{"formula": "Ba3Hf2SnO9", "sg": "P4/mmm, no. 123", "xc": "DFT (PBE)", "cell volume V [Å³]": 221.7, "number of atoms in the cell": 15}
{"formula": "BiPS", "sg": "P1", "xc": "optB88-vdW", "remark": "doubtful: the cells may differ in a second way, such as a distortion that only some of them made, so their differences needn't come from the stated change", "cell volume V [Å³]": 161.8, "number of formula units Z": 2}
{"formula": "CePt2Sn2", "sg": "P21/m", "xc": "DFT (r2SCAN)", "unit cell volume [Å³]": 225.4, "number of atoms in the cell": 10, "volume per atom [Å³]": 22.54}
{"formula": "ferroelectric LiNbO3", "sg": "R3c, no. 161", "xc": "DFT (PBEsol)", "volume of the unit cell (hexagonal axes, 30 atoms) [Å³]": 315.2}
{"formula": "GeBi2Sb2Te7", "sg": "P3m1, no. 156", "xc": "r²SCAN+rVV10+SOC", "unit cell volume (Z = 1) [Å³]": 390.0}
{"formula": "YZnGa", "sg": "Imm2", "xc": "DFT (PBEsol)", "conventional cell volume (12 atoms) [Å³]": 231.5, "volume per atom [Å³]": 19.29}
{"formula": "VGe2", "sg": "P6_222, no. 180", "xc": "DFT (PBEsol)", "volume of the conventional unit cell [Å³]": 127.9, "number of formula units Z": 3}
{"formula": "LaZn", "sg": "Pm-3m", "xc": "DFT (PBE)", "volume of the unit cell [Å³]": 53.28, "number of atoms in the cell": 2}
{"formula": "Al5P2AsSb2", "sg": "Cm, no. 8", "xc": "DFT (PBEsol)", "remark": "doubtful: it relaxed to a cell whose proportions differ from the given one's by over 8%", "unit-cell volume [Å³]": 964.8, "number of atoms in the cell": 40, "volume per atom [Å³]": 24.12}
{"formula": "Fe2CuAuP2", "sg": "Cm, no. 8", "xc": "r²SCAN+rVV10", "cell volume [Å³]": 1784, "number of formula units Z": 24, "volume per atom [Å³]": 12.39}
{"formula": "InGeS", "sg": "P4/nmm", "xc": "DFT (r2SCAN)", "cell volume [Å³]": 127.5, "number of formula units Z": 2}
{"formula": "CdTeO4", "sg": "Pbcn, no. 60", "xc": "DFT (r2SCAN)", "cell volume (Z = 4) [Å³]": 315.6}